First-principles data

Compound; Space group; Functional; Result
Pt4Cu5Ge; P-1, #2; DFT-r2SCAN; "unit cell volume (Z = 1) 133.6 Å³; volume per atom 13.36 Å³"
NaCrSe2; R3m, #160; DFT-PBEsol; unit cell volume (hexagonal axes, Z = 3) 244.5 Å³
LiCa2Tl; Fm-3m, #225; DFT-PBEsol; "conventional cell volume (16 atoms) 440.8 Å³; volume per atom 27.55 Å³"
Ca2ScTaN4; P2/m, #10; DFT-r2SCAN; "unit cell volume (8 atoms) 99.60 Å³; volume per atom 12.45 Å³"
BaCu4Sn2; R-3m, #166; DFT-r2SCAN; "cell volume (hexagonal axes) 433.9 Å³; number of atoms in the cell 21"
WRh2Al; P4/mmm, #123; DFT-r2SCAN; "unit cell volume (4 atoms) 55.55 Å³; volume per atom 13.89 Å³"
AlGeS2; R-3m, #166; OFR2; "cell volume (hexagonal axes) 233.7 Å³; number of atoms in the cell 12"
VMn3Ge2C2; P3m1, #156; SevenNet-l3i5 (machine-learned potential); cell volume (8 atoms) 90.35 Å³
Ba3Fe2O7; I4/mmm, #139; r2SCAN+U; volume of the conventional unit cell (Z = 2) 334.6 Å³
C12H14N2O6P2Zn; P-1, #2; r2SCAN+rVV10; "volume of the conventional unit cell 692.6 Å³; number of atoms in the cell 74"
Zr(CN2)2; C2/m, #12; r2SCAN+rVV10; unit-cell volume (14 atoms) 178.4 Å³
Sr2FeZnO6; Fm-3m, #225; TM; cell volume V (40 atoms) 467.7 Å³